distrontium stannate (space group Pbam), calculated at 300 K; r2SCAN; cubic anharmonicity of the forces at classical thermal amplitudes as a percentage of the harmonic term: 17; percent of heat-carrying phonon scattering due to four-phonon processes: 5; 100 × κC/(κP + κC): 3
4H-carborundum, boron substitutional on silicon complexed with a sulfur substitutional on carbon; HSE06; pairing energy (Fermi level at the valence band maximum, > 0 is attractive): 1.91 eV; pairing energy (Fermi level in the middle of the gap, > 0 is attractive): 2.20 eV; pairing energy (Fermi level at the conduction band minimum, > 0 is attractive): 1.35 eV; pairing energy (neutral defects, > 0 is attractive): 4.19 eV
Ba4 Ga1 Sb4 (space group P4₂/nmc); r2SCAN+rVV10; intraband plasma frequency: 1.80 eV; root-mean-square Fermi velocity: 2.91 ×10⁵ m/s; resistivity–mean free path product (ρλ): 45.8 ×10⁻¹⁶ Ω m²; lowest plasma frequency ωp: 1.75 eV; ωp,max: 1.82 eV; product of resistivity and electron mean free path along the most favourable axis: 44.6 ×10⁻¹⁶ Ω m²
Ga3 N3 O1 Zn1 (space group P1), p-type transport; HSE06 + SOC; maximum power factor per unit relaxation time (PF/τ) at 300 K: 11 ×10¹⁰ W/(m K² s); maximum power factor per unit relaxation time (PF/τ) at 600 K: 35 ×10¹⁰ W/(m K² s); maximum power factor per unit relaxation time (PF/τ) at 900 K: 56 ×10¹⁰ W/(m K² s)
Ba1 Np1 O6 Pd1 (space group P3̄1c); r2SCAN; magnetic moment: 0.1 μB/atom
Al1 Co2 Ga1 (space group Fm3̄m); r2SCAN; interband contribution to ε2 at 3 eV: 9.4; interband contribution to ε2 at 5 eV: 10
Cd1 S2 Se1 Zn2 (space group C222), (001)-plane biaxial strain: +1%; r2SCAN; E_strained − E_unstrained: 1.425 meV/atom; average in-plane normal stress (+ tensile, − compressive): 1.117 GPa
silicon monotelluride (space group Cmc2₁); Boltzmann equation in r2SCAN+rVV10; relative coherence contribution to the lattice thermal conductivity at 300 K (BTE, r2SCAN): 0.00 %; lattice thermal conductivity anisotropy κ_max/κ_min at 300 K (dispersion-corrected r2SCAN): 8.8; r2SCAN BTE phonon thermal conductivity κph in the direction of poorest heat conduction at 300 K: 1.58 W/(m K); mean phonon Γ/ω (r2SCAN+vdW, 300 K): 0.8 %; lattice thermal conductivity (κxx + κyy + κzz)/3 at 300 K (r2SCAN, BTE): 9.54 W/(m K)
Lu1 O8 Rb3 V2 (space group P3̄m1); r2SCAN; density-of-states mass of conduction electrons: 2.7 m0; effective density of states for electrons at T = 300 K: 1.1e+20 cm⁻³; spacing of the two lowest CBs: 0.00 eV; effective mass (holes): 6.1 m0; valence-band density-of-states effective mass: 15 m0; NV (300 K): 1.5e+21 cm⁻³
Ba2 F4 O3 W1 (space group Cc); r2SCAN+rVV10; magnetic moment: 0.0 μB/atom
Si₀.₆₅H₀.₁₉N₀.₁₆ glass (mass density 2.004 g cm⁻³); r2SCAN+rVV10 (remark: a learned potential made the glass; this method failed its lab check; its conductivities tend to be low); vibrational thermal conductivity at 600 K in the Allen–Feldman model: 0.613 W/(m K)
CaZnSi₂O₆ clinopyroxene, phosphorus substitutional on silicon; HSE06; (+/-) level relative to the valence band maximum: 4.72 eV; (+/-) level's depth below the conduction band minimum: 1.45 eV
Mg2NiRuAs2 (space group Ibam); r2SCAN; As 4p PDOS per atom integrated over occupied states: 4.2; mean energy of the filled arsenic 4p states measured from the Fermi level: -4.47 eV
Ge2 Ni4 Sr1 (space group I4/mcm); r2SCAN; interband contribution to ε2 at 3 eV: 8.4; interband contribution to ε2 at 5 eV: 8.5
HfPd2Bi (space group P4/mmm); r2SCAN; bulk modulus B0: 120 GPa
zinc-blende SiGe, arsenic substitutional on silicon complexed with interstitial fluorine, ordered mixed crystal; r2SCAN (remark: F_i can rearrange into a lower defect); pairing energy (As_Si (q = +1) + Fᵢ (q = -1) → (As_Si–Fᵢ) (q = 0), > 0 is attractive): 0.36 eV
Ag1 N1 Zr2 (space group Cmcm); r2SCAN; EFG tensor eigenvalue Vzz for Ag: 9.19 ×10²¹ V/m²; asymmetry parameter η of the Ag EFG tensor: 0.04; EFG tensor eigenvalue Vzz for N: -0.23 ×10²¹ V/m²; asymmetry parameter η of the N EFG tensor: 0.25; unsigned quadrupole coupling constant (QCC) of N: 0.116 MHz; highest ν_NQR(N): 0.094 MHz
C5 Hf6 O1 (space group C2/m); r2SCAN; mean atoms-in-molecules (AIM) charge on Hf: 2.06 e; mean atoms-in-molecules (AIM) charge on C: -2.17 e; mean atoms-in-molecules (AIM) charge on O: -1.49 e
Cl1 I4 K5 (space group Immm); r2SCAN; calculated electronic band gap: 4.5 eV
Bi1 O8 Sr3 V1 (space group R3m); TM; atomic volume: 15 A^3/atom
Mg1 Sc1 Zn1 Zr1 (space group P4mm); r2SCAN; bandwidth of hyperbolic dispersion: 0.00 eV; interband ε2 averaged over 800–2500 nm: 36
Cd3 Mg2 S4 Te1 (space group I4̄m2), cadmium monovacancy, site multiplicity 4, Wyckoff letter e, coordinates 0 0 0.19; HSE06; (-/2-) level relative to the valence band maximum: 1.07 eV; (-/2-) level's depth below the conduction band minimum: 0.70 eV
BaRh2Ge2 (space group I4/mmm), holes; r2SCAN + SOC (remark: The undoped crystal's own electrons and holes change the coefficient by 10 μV/K or more up to 10²¹ per cm³ at 300 K, up to 10²¹ at 600 K and up to 10²¹ at 900 K, and the second set's often at heavier doping and lower temperature too. Those values, of which some even have their sign reversed, hang on the overlap, and on giving electrons and holes the same relaxation time. HSE06 gives these bands no gap); S (300 K, doping 1e+18 cm⁻³): -1 μV/K; S (300 K, doping 1e+19 cm⁻³): -1 μV/K; S (300 K, doping 1e+20 cm⁻³): -1 μV/K; S (300 K, doping 1e+21 cm⁻³): 1 μV/K
Ca1 Cu2 S2 (space group P3̄m1), sulfur self-interstitial, defect formation energy minimized over growth conditions; r2SCAN with HSE06 band edges (remark: further charges may be stable); E_form at the VBM (q = 0): 2.83 eV; E_form at the VBM (q = -1): 4.78 eV; E_form at the VBM (q = -2): 6.43 eV
Ac2 S2 Te1 (space group P3̄m1); r2SCAN; calculated electronic band gap: 2.7 eV
zinc-blende mercury(II) selenide (space group F4̄3m), CB electrons; HSE06 + SOC; S (300 K, doping 1e+18 cm⁻³): -77 μV/K; S (300 K, doping 1e+19 cm⁻³): -43 μV/K
Cu1 S2 Tb1 (space group P2₁/c), calculated at 300 K; r2SCAN; a-axis lattice thermal conductivity: 1.9 W/(m K); b-axis lattice thermal conductivity: 2.3 W/(m K); LTC along the c-axis: 1.9 W/(m K)
C₁₀H₄Cl₆N₂ (space group C2/c); r2SCAN+rVV10; EFG tensor eigenvalue Vzz for N: -9.28 ×10²¹ V/m²; asymmetry parameter η of the N EFG tensor: 0.17; unsigned quadrupole coupling constant (QCC) of N: 4.59 MHz; highest ν_NQR(N): 3.64 MHz
Mg3 N4 Re1 (space group Pmn2₁); r2SCAN shifted to the HSE06 gap; calculated onset energy in excess of the band gap Eg: 0.13 eV; photon energy at which the direct absorption coefficient reaches 10 μm⁻¹: 1.11 eV; linear absorption coefficient (direct transitions, 589 nm): 6.3 per μm; ideal PCE at 0.5 μm absorber thickness (direct transitions only): 27.1 %
Zn2CrN3 (space group Cmc21), at 600 K; r2SCAN; a-axis lattice thermal conductivity: 10 W/(m K); b-axis lattice thermal conductivity: 10 W/(m K); LTC along the c-axis: 11 W/(m K)
Ru7 Si6 Zr4 (space group Im3̄m); r2SCAN; Zr 4d PDOS per atom integrated over occupied states: 2.9; mean energy of the filled zirconium 4d states measured from the Fermi level: -2.93 eV; Ru 4d PDOS per atom integrated over occupied states: 7.4; mean energy of the filled ruthenium 4d states measured from the Fermi level: -2.74 eV; Si 3p PDOS per atom integrated over occupied states: 2.8; mean energy of the filled silicon 3p states measured from the Fermi level: -3.55 eV
KInTe2 (space group I-4m2); TPSSh; calculated min. direct gap: 1.507 eV